Simulation summary

the zirconium titanium indium nitride ZrTiInN (space group P3̄m1) was studied in Boltzmann equation in the hybrid HSE06 (remark: without scattering by electrons; metallic, and in good metals electrons carry most of the heat; the lattice part leaves out scattering by electrons, so may be too high), where its ratio of κL along the most conductive direction to that along the least conductive at 300 K (Boltzmann transport, HSE06) equals 2.92, its HSE06 Boltzmann-transport lattice thermal conductivity κl along the poorest-conducting direction at 300 K equals 6.74 W m-1 K-1 and its HSE06 lattice thermal conductivity κ_lat at 300 K, averaged over x, y and z equals 15.4 W m-1 K-1.
Within Boltzmann equation in the hybrid HSE06, the copper chromium selenide CuCrSe₂ (space group R3m) (remark: without scattering by spins) is found to have a ratio of κL along the most conductive direction to that along the least conductive at 300 K (Boltzmann transport, HSE06) of 1.47, a HSE06 Boltzmann-transport lattice thermal conductivity κl along the poorest-conducting direction at 300 K of 1.64 W m-1 K-1 and a HSE06 lattice thermal conductivity κ_lat at 300 K, averaged over x, y and z of 2.16 W m-1 K-1.
Within Boltzmann equation in the hybrid HSE06, Ga5P3Te3 (space group Pmm2) (remark: k-mesh untested) is found to have a ratio of κL along the most conductive direction to that along the least conductive at 300 K (Boltzmann transport, HSE06) of 3.19, a HSE06 Boltzmann-transport lattice thermal conductivity κl along the poorest-conducting direction at 300 K of 3.32 W m-1 K-1, a HSE06-BTE ⟨κl⟩ at 300 K of 5.91 W m-1 K-1 and an orientation-averaged phonon thermal conductivity at 300 K for a crystallite size of 20 nm, calculated with the HSE06 hybrid functional of 2.23 W m-1 K-1.